Calculated properties

DFT-PBE predicts that CrVPt2Cd2 (R3m) (remark: not the ground state) has a total magnetic moment per formula unit of 5.94 μB. DFT (r2SCAN) predicts that Ba$_3$Mn$_2$O$_3$S$_4$ (P6$_3$) (remark: another spin order may be lower) has a magnetic moment per formula unit of 6.0 μB.